Computed values

With r²SCAN with HSE06 band edges, we obtain for interstitial H in Al2SrO4 (P21, No. 4) (at the chemical potential limit most favorable to the defect) an E_form (EF at midgap) of 1.00 eV. With r²SCAN with HSE06 band edges, we obtain for N on O's site in Sr4Bi2O9 (P21/c) (site 4e at 0.23 0.54 0.47, in equilibrium with the phases into which the crystal would decompose) an E_form (EF at midgap) of 2.50 eV. Calculations on S incorporated on the O sublattice in C2H10As2N2O4 (C2/c, No. 15) (at (0.2, 0.1, 0.2), Wyckoff 8f, μi from equilibrium with the crystal's decomposition phases) with r²SCAN+rVV10 with HSE06 band edges (remark: further charges may be stable) yield an E_form (EF at midgap) of 0.34 eV. With r²SCAN with HSE06 band edges, we obtain for O vacancy in Ba2LaSbO6 (R-3) (in the growth that favours it most) (remark: further charges may be stable) an E_form (EF at midgap) of 1.49 eV. With r²SCAN with HSE06 band edges, we obtain for a Ca-on-Ge antisite in monoclinic CaGe2O5 (at (0, 0, 0) on Wyckoff site 4a, growth optimized to form this defect) an E_form (EF at midgap) of 3.51 eV. With r²SCAN with HSE06 band edges, we obtain for Mg incorporated on the Ga sublattice in GaZnCuSe3 (Cm, No. 8) (at the chemical potential limit most favorable to the defect) an E_form (EF at midgap) of 0.08 eV. With r²SCAN with HSE06 band edges, we obtain for interstitial Mg in Ca2MgO3 (P-3m1) (in the growth that favours it most) (remark: further charges may be stable) an E_form (EF at midgap) of 2.01 eV. Calculations on Se vacancy in HgInAsSe (R3m) (in the growth that favours it most) with r²SCAN+rVV10 with HSE06 band edges (remark: further charges may be stable) yield an E_form (EF at midgap) of 0.80 eV. With r²SCAN+rVV10 with HSE06 band edges, we obtain for In on Cd's site in CdZnSe2 (P-4m2) (in the growth that favours it most) an E_form (EF at midgap) of -0.25 eV. Calculations on a S-on-Tl antisite in NdTlS2 (R-3m, No. 166) (at the chemical potential limit most favorable to the defect) with r²SCAN+rVV10 with HSE06 band edges yield an E_form (EF at midgap) of 0.75 eV. With r²SCAN with HSE06 band edges, we obtain for a missing Sc atom in ScGeSbO6 (P42nm, No. 102) (at the chemical potential limit most favorable to the defect) an E_form (EF at midgap) of 4.70 eV. Calculations on a Cu-on-Zn antisite in stannite SnZnCu2S4 (at the chemical potential limit most favorable to the defect) with r²SCAN with HSE06 band edges (remark: further charges may be stable) yield an E_form (EF at midgap) of 0.19 eV.